DFT results

Compound	Space group	System	observed	Method	Remark	Result
Rb2SrP2O6	C2/m	-	-	DFT-r2SCAN	without LO-TO splitting	highest Γ-point phonon frequency 1072 1/cm
orthorhombic Ir₄RhCo	Pmmn	-	-	DFT-r2SCAN	-	bulk modulus 325 GPa
Heusler SnNi₂Hf	-	-	-	DFT-r2SCAN	-	ρ(300 K) 38 micro-ohm cm
CuInSeS	Cc	(110) surface, ending in Cu over S, from the bulk band edges	-	DFT-r2SCAN	-	surface EA 5.0 eV
monoclinic ordered Si₀.₅Ge₀.₅O₂	Cc	(001) plane strained biaxially by -0.8%	-	DFT-r2SCAN	-	lowest ω_opt(Γ) (< 0 if imaginary) 30.22 1/cm; ⟨ε∞⟩ 2.365; directionally averaged long-wavelength refractive index 1.538
tetragonal Rh₄Sr₂GeAs₃	P4̄m2	-	-	DFT-r2SCAN	-	average Bader volume per Sr atom 17.1 Å3; average Bader volume per Rh atom 19.6 Å3; average Bader volume per Ge atom 16.4 Å3; average Bader volume per As atom 19.1 Å3
tetragonal B₂AsP	P4̄m2	4/4 SL	-	DFT-r2SCAN	-	cell volume per atom 13 Å³ per atom
hexagonal BeZrSi	P6₃/mmc	-	density 4.95 g/cm³ (filled NiAs type, X-ray diffraction)	DFT-r2SCAN	-	mass per unit volume 4.89 g/cm3; E_hull (compound itself excluded from the hull) -106 meV per atom; cohesive energy Ec 5.50 eV atom⁻¹; DOS at EF 0.14 per eV per atom
palmierite-type Nb₂Ba₃O₈	-	(0001) plane strained biaxially by +0.5%	-	revTPSS	-	calculated Eg^dir 4.835 eV
rhombohedral CrFe₃Zn₂O₈	R3̄m	-	-	r²SCAN+U	-	E_above_hull 0.0 meV per atom; mass per unit volume 5.33 g/cm3
Hf2MnPd9	P4/mmm	-	-	DFT-r2SCAN	-	magnetization 0.28 T; spin polarisation P(EF) -10 %
monoclinic AlLa₂Ge₂	C2/c	-	-	DFT-r2SCAN	-	elastic constant C11 111 GPa; elastic constant C12 38.9 GPa; elastic constant C13 40.4 GPa; elastic constant C22 148 GPa; elastic constant C23 40.7 GPa; elastic constant C33 141 GPa